DFT results

Within r2SCAN+U, Ba3NiNb2O9 (barium nickel niobium oxide) in P-3m1, no. 164 (temp. 300 K) is found to have a phonon frequency at which cumulative κ_lat reaches 50% of the total of 62 cm-1 and a phonon frequency at which cumulative κ_lat reaches 90% of the total of 249 cm-1.
Within r2SCAN+rVV10, AgCd2GaSe2S2 in Cm, no. 8 (temp. 300 K) is found to have a phonon frequency at which cumulative κ_lat reaches 50% of the total of 28 cm-1 and a phonon frequency at which cumulative κ_lat reaches 90% of the total of 96 cm-1.
Within DFT-r2SCAN, LiInRh4O8 (lithium indium rhodium oxide) in F-43m, no. 216 (temp. 300 K) is found to have a phonon frequency at which cumulative κ_lat reaches 50% of the total of 71 cm-1 and a phonon frequency at which cumulative κ_lat reaches 90% of the total of 196 cm-1.
Within DFT-r2SCAN, CaMgO2 (calcium magnesium oxide) in Pmmn, no. 59 (temp. 300 K) is found to have a phonon frequency at which cumulative κ_lat reaches 50% of the total of 110 cm-1 and a phonon frequency at which cumulative κ_lat reaches 90% of the total of 371 cm-1.
AgAlGeS4 in I-4, no. 82 (temp. 300 K) was studied in DFT-r2SCAN, where its phonon frequency at which cumulative κ_lat reaches 50% of the total equals 26 cm-1 and its phonon frequency at which cumulative κ_lat reaches 90% of the total equals 93 cm-1.
Ca3Cu2O4Cl2 in I4/mmm, no. 139 (temp. 300 K) was studied in DFT-r2SCAN, where its phonon frequency at which cumulative κ_lat reaches 50% of the total equals 112 cm-1 and its phonon frequency at which cumulative κ_lat reaches 90% of the total equals 330 cm-1.
Within DFT-r2SCAN, monoclinic Y2O3 (temp. 300 K) is found to have a phonon frequency at which cumulative κ_lat reaches 50% of the total of 64 cm-1 and a phonon frequency at which cumulative κ_lat reaches 90% of the total of 213 cm-1.
K2SnAs2S6 in P-3, no. 147 (temp. 300 K) was studied in r2SCAN+rVV10, where its phonon frequency at which cumulative κ_lat reaches 50% of the total equals 39 cm-1 and its phonon frequency at which cumulative κ_lat reaches 90% of the total equals 107 cm-1.
ScNbNi2Sn2 in R3m (at 300 K) was studied in DFT-r2SCAN, where its phonon frequency at which cumulative κ_lat reaches 50% of the total equals 70 cm-1 and its phonon frequency at which cumulative κ_lat reaches 90% of the total equals 134 cm-1.
TlNdMo2O8 (thallium neodymium molybdenum oxide) in P4/nnc, no. 126 (temp. 300 K) was studied in DFT-r2SCAN, where its phonon frequency at which cumulative κ_lat reaches 50% of the total equals 83 cm-1 and its phonon frequency at which cumulative κ_lat reaches 90% of the total equals 311 cm-1.
GaSb3(PO4)6 in R3, no. 146 (temp. 300 K) was studied in DFT-r2SCAN, where its phonon frequency at which cumulative κ_lat reaches 50% of the total equals 54 cm-1 and its phonon frequency at which cumulative κ_lat reaches 90% of the total equals 180 cm-1.
Within DFT-r2SCAN, Rb2LiPO4 in Cmc21, no. 36 (temp. 300 K) is found to have a phonon frequency at which cumulative κ_lat reaches 50% of the total of 44 cm-1 and a phonon frequency at which cumulative κ_lat reaches 90% of the total of 163 cm-1.
Within DFT-r2SCAN, Cu2Mg11O13 in C2/m (at 600 K) is found to have a phonon frequency at which cumulative κ_lat reaches 50% of the total of 110 cm-1 and a phonon frequency at which cumulative κ_lat reaches 90% of the total of 347 cm-1.
Within DFT-r2SCAN, CdGaAsS in R3m, no. 160 (temp. 300 K) is found to have a phonon frequency at which cumulative κ_lat reaches 50% of the total of 45 cm-1 and a phonon frequency at which cumulative κ_lat reaches 90% of the total of 101 cm-1.
Within DFT-r2SCAN, CdBeS2 in Pna21 (at 600 K) is found to have a phonon frequency at which cumulative κ_lat reaches 50% of the total of 38 cm-1 and a phonon frequency at which cumulative κ_lat reaches 90% of the total of 84 cm-1.
D024 TiPd3 in P63/mmc, no. 194 (temp. 600 K) was studied in DFT-r2SCAN, where its phonon frequency at which cumulative κ_lat reaches 50% of the total equals 77 cm-1 and its phonon frequency at which cumulative κ_lat reaches 90% of the total equals 158 cm-1.